Calculated properties

Calculations on SrHf(BO₃)₂ in #148 with PBE0 yield an electronic contribution to the dielectric constant of 2.99, a lowest optical phonon frequency at Γ of 111 1/cm and a highest zone-centre vibrational frequency including the LO shift of 1421 1/cm.

Calculations on CdHgSe₂ in #123 ((3+3) SL) with DFT (r2SCAN) yield a DOS within ~0.4 eV of EF of 0.383 states/eV per atom.

Calculations on TiAu3 in Pmmn with DFT (PBEsol) yield an average volume per atom of 16.5 Å3/atom.

Calculations on Ge₈Se₉₂ glass (at.%) with r²SCAN with HSE06's shift (remark: a learned potential made the glass) yield an index of refraction (n) for 1550 nm light of 2.575.

Calculations on C₁₄H₁₉NO₃S in #2 with r²SCAN+rVV10 yield an effective electron mass at 29° to the a direction of 9.9 mₑ, an electron effective mass me* at 11° to [101] of 12 mₑ and an electron effective mass me* (5° off the b-axis) of 42 mₑ.

With DFT (r2SCAN), we obtain for Mg₂Pt₃Si in #166 a formation energy from the elements of -0.88 eV/atom.

Calculations on Li₂CuPS₄ in #82 with DFT (PBEsol) yield a mh* (harmonic average over directions) of 1.155 mₑ, a Voigt–Reuss–Hill shear modulus of 19.16 GPa, a Young's modulus E in the Hill approximation of 50.79 GPa, an elastic tensor component C11 of 68.80 GPa, an elastic tensor component C12 of 33.43 GPa and an elastic tensor component C13 of 42.42 GPa.

With DFT (r2SCAN), we obtain for InGa14Al in Amm2 an unscreened intraband plasma energy of 10.18 eV, an unscreened plasma energy (minimum over polarisation directions) of 9.78 eV, a lowest plasmon energy ħω_pl of 13.54 eV, a localized surface plasmon resonance quality factor −ε1/ε2 at 633 nm of 3.3, an opaque-surface solar absorptance α_sol of 7 % and a visible light transmittance of a 10 nm film of 8 %.

With HSE06 with spin–orbit coupling, we obtain for electron transport in AgSc(SeO₄)₂ in #12 a maximum S²σ/τ at 300 K for abs(S) ≥ 100 μV/K of 3.1 ×10¹⁰ W/(m K² s) and a maximum S²σ/τ at 600 K for abs(S) ≥ 100 μV/K of 17 ×10¹⁰ W/(m K² s).

With DFT (r2SCAN), we obtain for BaCaMg in I4mm a R at λ = 450 nm of 48 %, a R at λ = 550 nm of 54 %, a R at λ = 633 nm of 62 % and a R at λ = 650 nm of 64 %.

With r²SCAN+U, we obtain for Cu₃Mn(SeO₃)₄ in #2 a fully spin-polarised energy range at the top of the valence band of 1.04 eV and an energy separation between the spin-up and spin-down conduction band minima of 2.72 eV.

Calculations on Cs₂NiGeBr₆ in #225 with r²SCAN+U+rVV10 yield a calculated smallest direct gap of 1.74 eV.

With DFT (r2SCAN), we obtain for Hf3SnC in Cmcm a formation energy from the elements of -0.72 eV/atom.

Calculations on TiVNi in P4/nmm with DFT (r2SCAN) yield a calculated band gap Eg of 0.00 eV.

Calculations on CaMg₂Au₄Al in #166 with DFT (r2SCAN) yield a colour parameter L* of 85, a colour parameter a* of 2, a CIE b* of -4 and a colour coordinate C* (CIELAB) of 4.

With DFT (r2SCAN), we obtain for CaCuAs2O7 in P21/c an electron effective mass of 26.00 mₑ.

Calculations on V4O3F9 in P1 with r²SCAN+U yield a formation energy from the elements of -2.96 eV/atom.

With r²SCAN+U, we obtain for K₂NaPuCl₆ in #14 a plutonium site moment of 4.71 Bohr magnetons.

Calculations on Zr₃Al₂ in #127 with DFT (r2SCAN) yield an ε1 at 633 nm of 2.7 and an imaginary part of the relative permittivity at 633 nm of 12.

With DFT (r2SCAN), we obtain for Ag₄Zn(001) surface in #12 (slab thickness = 9.0 Å) an average nearest-neighbor distance ⟨dNN⟩ of 2.755 Å, a film thickness (nucleus to nucleus) of 7.799 Å and a shortest interatomic distance d_min of 2.718 Å.

With DFT (r2SCAN), we obtain for CuZnAl₂ in #166 a R at λ = 450 nm of 73 %, a R at λ = 550 nm of 75 %, a R at λ = 633 nm of 79 % and a R at λ = 650 nm of 80 %.

With DFT (r2SCAN), we obtain for Fe₃Co₄Si(101) surface in #139 (half a plane of Co termination above Si) a work function of 4.48 eV.

Calculations on Zr₄NiGe in #97 with DFT (r2SCAN) yield an elastic constant C11 of 175 GPa, an elastic constant C12 of 103 GPa, an elastic constant C13 of 104 GPa, an elastic constant C33 of 135 GPa, an elastic constant C44 of 56.6 GPa and an elastic constant C66 of 18.4 GPa.

With DFT (r2SCAN), we obtain for CaRhPtGa2 in I-4m2 an electronic density of states N(EF) with SO coupling of 0.38 per eV per atom.